DFT results

Crystal & Symmetry & Method & Result \\
\hline
hexagonal CaY$_{2}$Ga$_{6}$ & P6/mmm, #191 & DFT (r2SCAN) & EFG tensor eigenvalue V$_{zz}$ for Ca 0.43 ×10²¹ V/m²; EFG asymmetry parameter η at the Ca site 0.00; absolute value of eQV_zz/h at the calcium nucleus 0.427 MHz; highest Ca NQR frequency 0.091 MHz; EFG tensor eigenvalue V$_{zz}$ for Y 1.43 ×10²¹ V/m²; EFG asymmetry parameter η at the Y site 0.00 \\
triclinic CuSe$_{6}$F$_{2}$ & P-1, #2 & r²SCAN+rVV10 & EFG tensor eigenvalue V$_{zz}$ for Cu -4.01 ×10²¹ V/m²; EFG asymmetry parameter η at the Cu site 0.61; absolute value of eQV_zz/h at the copper nucleus 21.3 MHz; highest Cu NQR frequency 11.3 MHz; EFG tensor eigenvalue V$_{zz}$ for F 11.3 ×10²¹ V/m²; EFG asymmetry parameter η at the F site 0.21 \\
orthorhombic TiRu$_{3}$P$_{2}$ & Pmc2$_{1}$, #26 & DFT (r2SCAN) & EFG tensor eigenvalue V$_{zz}$ for Ti -1.35 ×10²¹ V/m²; EFG asymmetry parameter η at the Ti site 0.54; absolute value of eQV_zz/h at the titanium nucleus 8.07 MHz; highest Ti NQR frequency 1.68 MHz \\
monoclinic La$_{2}$RhAgIn & P2$_{1}$/m, #11 & DFT (r2SCAN) & EFG tensor eigenvalue V$_{zz}$ for Rh -18.5 ×10²¹ V/m²; EFG asymmetry parameter η at the Rh site 0.51; EFG tensor eigenvalue V$_{zz}$ for Ag 8.60 ×10²¹ V/m²; EFG asymmetry parameter η at the Ag site 0.90; EFG tensor eigenvalue V$_{zz}$ for In -13.9 ×10²¹ V/m²; EFG asymmetry parameter η at the In site 0.21 \\